Calculated properties

DFT-r2SCAN gives CaYRh4Ge4 in P4/mmm a colour CIELAB (L*) of 75, a colour CIELAB (a*) of 2, a colour CIELAB (b*) of 8 and a colour CIELAB (C*) of 8.
DFT-HSE06 predicts that Hf on Si's site next to a vacancy of O in α-quartz SiO2 in P3221 (remark: Hf_Si–v_O(+2) may not be converged) has a transition level above valence band (+2/0) of 3.23 eV and a transition level below conduction band (+2/0) of 4.56 eV.
DFT-r2SCAN predicts that La4Sr in I4/mmm has an energy of formation of 0.03 eV/atom.
HSE06+D3 predicts that AuAsS in Pca21 (+3% (001) biaxial strain, out-of-plane dimension fixed) has a calculated smallest direct gap of 1.384 eV and a mean in-plane stress, positive in tension of 3.016 GPa.
DFT-PBEsol predicts that Al6GaBN8 in P-4m2 (ε_biax = -1% in the (001) plane) has a lowest optical phonon at the zone centre (negative if imaginary) of 191.2 cm⁻¹, a mean lattice thermal conductivity at 300 K of 68.36 W/(m K), a lattice thermal conductivity across the c axis at 300 K of 69.14 W/(m K), a lattice thermal conductivity along the c axis at 300 K of 66.79 W/(m K) and a mean lattice thermal conductivity at 300 K with a single isotope of each element of 70.44 W/(m K).
r2SCAN+rVV10 gives Sr6PN2 in R-3 a nearest neighbours (Sr–N) of 2.58 Å and a nearest neighbours (Sr–P) of 3.00 Å.
DFT-r2SCAN gives RbGaCr2O8 in C2/m an electronic permittivity of 3.23, an ionic permittivity of 4.20, a refractive index of 1.80, a birefringence of 0.148, a reflectance below the gap of 0.081 and an electronic polarisability of 19.0 Å³ per formula unit.
r2SCAN+D4 predicts that In substituting for Mg (site 1 of 3) in CaMg5As4 in P-3m1 (1 in 35) (remark: doubtful: the moment doesn't fit the electron count, so bands are partly filled on this k-mesh) has a net spin moment of the cell of 0.598 μB and a largest spin moment on one atom of 0.155 μB.
r2SCAN+rVV10 predicts that CeCaLi2Br8 in P-1 has an energy above hull of 39 meV/atom, a cohesive energy of 3.65 eV/atom and a density of 3.75 g/cm³.
DFT-r2SCAN gives CoIrMnGe in F-43m a bulk modulus of 215 GPa.
DFT-r2SCAN predicts that Sr2MgZn3Sn4 in P-4m2 has an elastic constant (C11) of 78.7 GPa, an elastic constant (C12) of 43.2 GPa, an elastic constant (C13) of 26.6 GPa, an elastic constant (C33) of 105 GPa, an elastic constant (C44) of 31.8 GPa and an elastic constant (C66) of 25.3 GPa.
r2SCAN+U gives AgCoF5 in C2/c an elastic constant (C11) of 127 GPa, an elastic constant (C12) of -19.1 GPa, an elastic constant (C13) of 36.2 GPa, an elastic constant (C22) of 118 GPa, an elastic constant (C23) of -28.5 GPa and an elastic constant (C33) of 102 GPa.
r2SCAN+rVV10 predicts that C9H9NO5S in P-1 has an electrons per atom (filled shells, N 2p) of 3.5, a band centre from the valence band top (filled shells, N 2p) of -6.68 eV, an electrons per atom (filled shells, S 3p) of 1.3 and a band centre from the valence band top (filled shells, S 3p) of -6.38 eV.
DFT-r2SCAN gives Pr3Ru2Ge2 in Pbcm an energy of formation of -0.64 eV/atom.
DFT-r2SCAN predicts that Au3RhBa6 in P21/c has a resistivity times mean free path along worst axis of 82.7 ×10⁻¹⁶ Ω m².
r2SCAN+rVV10 with HSE06 band edges predicts that substitutional I on the Te site (ITe) in monoclinic gallium(II) telluride in C2/m (4i site at (0.04, 0, 0.33), under the growth conditions most favorable for the defect) has a formation energy with Fermi level at valence band top (charge +1) of 0.26 eV and a formation energy with Fermi level at valence band top (charge -1) of 2.82 eV.